According to DFT-PBEsol, BeZn2CdSe4 [P-42m, no. 111] (same cell size and shape as BeZn2CdS4) has a softest optical mode frequency at q = 0 (negative if unstable) of 25.32 cm-1, an ε∞ (isotropic average) of 7.139, an isotropically averaged refractive index n(λ → ∞) of 2.672 and a birefringence Δn (ne − no) of -0.015.

According to DFT-PBEsol, W2GaC [P63/mmc] (at 3 GPa) has a softest optical mode frequency at q = 0 (negative if unstable) of 61.29 cm-1.

At the DFT-r2SCAN level, AlBN2 [P3m1, no. 156] (+1% isotropic strain within the (0001) plane) shows a softest optical mode frequency at q = 0 (negative if unstable) of 317.5 cm-1.

At the DFT-PBEsol level, LaWF6 [Fm-3m, no. 225] shows a softest optical mode frequency at q = 0 (negative if unstable) of 53.71 cm-1.

At the r²SCAN+D3(BJ)-ATM level, InTaO4 [Cmmm] (+3% shear strain between [010] and [100]) shows a softest optical mode frequency at q = 0 (negative if unstable) of 29.43 cm-1, an ε∞ (isotropic average) of 4.591 and an isotropically averaged refractive index n(λ → ∞) of 2.143.

At the DFT-PBEsol level, YGdAl4 [F-43m, no. 216] shows a softest optical mode frequency at q = 0 (negative if unstable) of 132.7 cm-1.

At the PET-OMat-S (machine-learned potential) level, YPt2Al [P63/mmc, no. 194] shows a softest optical mode frequency at q = 0 (negative if unstable) of 61.37 cm-1.

At the MACE-MPA-0 (machine-learned potential) level, LaNi4Pb [Cmmm] shows a softest optical mode frequency at q = 0 (negative if unstable) of 58.28 cm-1.